Pd1 Se2 Te1 Y4 (P2/m, #10)
functional: r2SCAN+rVV10
L* value: 61
a*: 4
CIE 1976 b* coordinate: -1
chroma in the CIE L*a*b* colour space: 4

YbAsO₄ (ytterbium arsenate) (I4₁/amd, #141)
functional: r²SCAN
compression modulus: 158 GPa

R-3m PdCoO2(01-12) on C2/m CuAl(11-2)
functional: r2SCAN+rVV10
work per unit area to separate the interface into two free surfaces: 2.48 J/m^2
shortest nearest-neighbour distance across the interface: 1.82 Å
contact potential V_c: 0.61 eV

Bi1 O6 P2 (Cmcm, #63)
functional: r²SCAN
L* value: 34
a*: 0.00
CIE 1976 b* coordinate: -6
chroma in the CIE L*a*b* colour space: 6

Cd1 Co1 I1 O6 (P312, #149)
functional: r²SCAN
O 2p electron count per atom (filled states): 4.9
O 2p-band center vs. VBM (occupied states): -3.65 eV

manganese oxide (Mn₇O₁₂) (Im3̄, #204)
functional: r2SCAN+U
unscreened Drude plasma energy: 2.01 eV
solar absorptance α_s (opaque): 75 %
visible light transmission (VLT) through a 10 nm film: 66 %
average interband ε₂ between 800 and 2500 nm: 2.6

BaIn₆ intermetallic (Cmcm, #63)
functional: r²SCAN
smallest indium–indium separation d_min: 2.86 Å
minimum barium–indium bond distance d_min: 3.70 Å

BaCaPtAl intermetallic (R3m, #160)
functional: r2SCAN+rVV10
minimum platinum–aluminum bond distance d_min: 2.49 Å
minimum calcium–platinum bond distance d_min: 3.11 Å
minimum barium–aluminum bond distance d_min: 3.45 Å

C2 Co1 Mg1 O6 (R3̄, #148), temperature: 300
functional: r2SCAN+U
remark: without scattering by spins
maximum directional κ_L at 300 K from the r2SCAN+U phonon Boltzmann transport equation: 11.01 W m-1 K-1
directionally averaged isotopically pure lattice thermal conductivity κ_lat at 300 K from the Boltzmann transport equation with r²SCAN+U: 10.69 W m-1 K-1
lattice thermal conductivity along the a axis at 300 K from the Boltzmann transport equation with r2SCAN+U: 11.01 W m-1 K-1
lattice thermal conductivity along the b axis at 300 K (BTE, r2SCAN+U): 11.01 W m-1 K-1
c-axis lattice thermal conductivity at 300 K from the Boltzmann transport equation with r2SCAN+U: 9.75 W m-1 K-1

CePt2 (Fd-3m)
functional: revPBE+D3
V/N: 18.6 Å^3/atom

melt-quenched amorphous CoNiB (atomic ratio Co:Ni:B = 63:21:16)
functional: r²SCAN
remark: a learned potential made the glass; this method failed its lab check
vibrational thermal conductivity at 300 K: 0.98 W m-1 K-1

cubic copper(I) iodide (110)/orthorhombic germanium monosulfide (100), fit 2
functional: r2SCAN+rVV10
work per unit area to separate the interface into two free surfaces: 0.262 J/m^2
shortest nearest-neighbour distance across the interface: 2.31 Å
interface dipole: 1.20 eV

Rb₂SiF₆ (rubidium fluosilicate) (Fm3̄m, #225), (111)-oriented surface, outermost layer Rb, subsurface 3 F, from the bulk band edges
functional: HSE06
surface electron affinity: -0.31 eV

Cu2 Se2 Si1 Te2 Zn1 (C2, #5)
functional: r²SCAN
principal EFG component V_zz at the Cu site: -1.41 ×10²¹ V/m²
Cu quadrupolar asymmetry parameter η_Q: 0.12
magnitude of C_Q(Cu): 7.51 MHz
frequency of the uppermost Cu NQR line: 3.76 MHz
principal EFG component V_zz at the Zn site: 1.87 ×10²¹ V/m²
Zn quadrupolar asymmetry parameter η_Q: 0.04

Rb3AuGe4 (Pmmn)
functional: r²SCAN
Rb-projected mean phonon frequency: 63 1/cm
Au-projected mean phonon frequency: 72 1/cm
Ge-projected mean phonon frequency: 141 1/cm

Cs3(B12H12)Cl (R-3m), at 300 K
functional: r²SCAN
constant-volume heat capacity: 1.35 MJ/(m³ K)
specific-heat-weighted anharmonic phonon linewidth in percent of frequency: 3.2

Zr2Co12P7 (P-6), (11-20) surface, ending in CoP over P
functional: r²SCAN
electron work function: 4.59 eV

Pd2CuGa (Fm-3m)
functional: r²SCAN
real permittivity ε′ at 633 nm: -6.8
imaginary permittivity ε″ at 633 nm: 11

calcium manganese vanadium oxide (Ca₂MnVO₇) (Cm, #8)
functional: r2SCAN+U and HSE06
remark: signs depend on the cell's orientation
piezoelectric constant e31: -0.06 C/m²
piezoelectric constant e32: 0.04 C/m²
piezoelectric constant e33: 0.02 C/m²
piezoelectric constant e35: -0.03 C/m²

cesium rubidium lead fluoride (CsRbPb₂F₆) (Amm2, #38)
functional: r2SCAN shifted to the HSE06 gap + spin-orbit coupling
refractive index n along [100] at λ = 589 nm: 1.73
refractive index along the b axis at 589 nm: 1.71
real part of the refractive index for E ∥ c at 589 nm: 1.70

Li2 O8 P2 Zr1 (P3̄, #147)
functional: r²SCAN
E_hull: 60 meV per atom
E_coh: 5.73 eV atom⁻¹
crystal density: 3.14 g/cm³

P2 S6 V1 (P1, #1)
functional: r2SCAN+rVV10
in-plane m_e*: 2.1 mₑ
electron density-of-states effective mass: 2.1 mₑ
effective conduction band density of states (300 K): 7.5e+19 per cm³
separation between the lowest conduction band and the next one of the same spin: 0.16 eV
energy distance to the bottom of the conduction band of opposite spin: 0.84 eV
effective hole mass: 2.6 mₑ

SrCa₂Mg intermetallic (P4mm, #99)
functional: r²SCAN
unscreened Drude plasma energy: 4.04 eV
lowest volume plasmon energy E_p: 8.67 eV
negative of the ratio of the real to the imaginary part of the permittivity at 633 nm: 1.5
solar absorptance α_s (opaque): 28 %
visible light transmission (VLT) through a 10 nm film: 60 %
spectral width of the hyperbolic regime: 0.00 eV

2H-tantalum(IV) sulfide (P6₃/mmc, #194)
functional: r2SCAN+rVV10
interlayer slip barrier per unit area: 1.76 meV/Å²
barrier height for layer gliding (at the higher-barrier gap where there are two): 1.76 meV/Å²